{"compound": "MnRu₂PdCo₂", "space_group": "P4mm, no. 99", "system": "lattice fixed to that of MnFe₂PdCo₂", "method": "HSE06", "magnetization M [μB/atom]": 2.01}
{"compound": "Ti₃Zn₂O", "space_group": "P4₁32, no. 213", "method": "r²SCAN", "magnetization M [μB/atom]": 0.26}
{"compound": "ScHf₄NbSi₄", "space_group": "Pm, no. 6", "method": "r²SCAN", "magnetization M [μB/atom]": 0.00}
{"compound": "CsAg", "space_group": "Fm-3m, no. 225", "method": "r²SCAN", "magnetization M [μB/atom]": 0.00}
{"compound": "orthorhombic MnFeP", "space_group": "Pnma, no. 62", "method": "r²SCAN", "magnetization M [μB/atom]": 1.33}
{"compound": "Ti₄Al₅", "space_group": "I4/mmm, no. 139", "method": "r²SCAN", "magnetization M [μB/atom]": 0.00}
{"compound": "CrRhTe₄", "space_group": "P2/m, no. 10", "method": "r2SCAN+rVV10", "magnetization M [μB/atom]": 0.00}
{"compound": "Hg₂W₃O₈", "space_group": "P6₃mc, no. 186", "method": "r2SCAN+U", "magnetization M [μB/atom]": 0.00}
{"compound": "Na₂TcF₆", "space_group": "P-3m1, no. 164", "method": "r²SCAN", "magnetization M [μB/atom]": 0.00}
{"compound": "FePtCuNi₂", "space_group": "Pm, no. 6", "system": "Pm ordering, 47% unlike pairs", "method": "TASK", "magnetization M [μB/atom]": 0.92}
{"compound": "LiBrF₄", "space_group": "P4/nmm, no. 129", "method": "r²SCAN", "magnetization M [μB/atom]": 0.00}
{"compound": "Tl2CoNp3O12", "space_group": "C2/m", "method": "r²SCAN", "magnetization M [μB/atom]": 0.00}
{"compound": "AgMoCl4", "space_group": "C2/c", "method": "r2SCAN+U+rVV10", "magnetization M [μB/atom]": 0.00}
{"compound": "Fe₂ZnGa₃Ge₂", "space_group": "P2₁/c, no. 14", "method": "r²SCAN", "magnetization M [μB/atom]": 0.12}
{"compound": "NpPuBr₅", "space_group": "P2₁/m, no. 11", "method": "r2SCAN+rVV10", "magnetization M [μB/atom]": 1.43}
{"compound": "W2Cr4Al3C3", "space_group": "C2/c", "method": "r²SCAN", "magnetization M [μB/atom]": 0.00}
{"compound": "NiAuCo₃In", "space_group": "P-6m2, no. 187", "method": "HSE06", "magnetization M [μB/atom]": 1.03}
{"compound": "CaAlTiN3", "space_group": "P21", "method": "HSE06", "magnetization M [μB/atom]": 0.00}
{"compound": "YNb₃O₆", "space_group": "Cm, no. 8", "method": "r²SCAN", "magnetization M [μB/atom]": 0.00}
{"compound": "C₁₂H₁₂Cu₃N₈", "space_group": "P-1, no. 2", "method": "r2SCAN+rVV10", "magnetization M [μB/atom]": 0.03}
{"compound": "VMn₂Ge₃", "space_group": "Cmmm, no. 65", "method": "r²SCAN", "magnetization M [μB/atom]": 0.57}
{"compound": "CrNi2Rh", "space_group": "P4/mmm", "method": "r²SCAN", "magnetization M [μB/atom]": 0.33}
{"compound": "Ba₄Au", "space_group": "Cm, no. 8", "method": "r²SCAN", "magnetization M [μB/atom]": 0.08}
{"compound": "Sc₂WO₆", "space_group": "P321, no. 150", "method": "HSE06", "magnetization M [μB/atom]": 0.00}